Task: estimate the r2SCAN meta-GGA result for InAu3Y4 (P4/mmm).
Answer: reflectance (450 nm) 41 %, reflectance (550 nm) 42 %, reflectance (633 nm) 45 % and reflectance (650 nm) 45 %

Task: estimate the r2SCAN meta-GGA result for TiNbGe (I4/mmm).
Answer: reflectance (450 nm) 44 %, reflectance (550 nm) 54 %, reflectance (633 nm) 59 % and reflectance (650 nm) 60 %

Q: What does r2SCAN meta-GGA give for BaCa2Mg2Ga2 (R-3m)?
A: The reflectance (450 nm) is 47 %, the reflectance (550 nm) is 53 %, the reflectance (633 nm) is 51 % and the reflectance (650 nm) is 51 %.

Q: What does r²SCAN+rVV10 give for BiAu2Sr2Sb (P-6m2)?
A: The reflectance (450 nm) is 50 %, the reflectance (550 nm) is 54 %, the reflectance (633 nm) is 52 % and the reflectance (650 nm) is 52 %.